Calculated properties

According to HSE06 hybrid DFT, CsNaZnS2 (C2/c) (-1.5% uniaxial strain along [100]) has a longest S–X distance (X = first-shell neighbor) of 2.415 angstrom and a strain averaged over the two transverse directions of 0.580 %.
At the r2SCAN+D3(BJ) level, tantalum niobium sulfide (TaNb3S8) (Imm2) (P = 4.5 GPa) shows a longest S–X distance (X = first-shell neighbor) of 2.469 angstrom and a volume change of -7.639 %.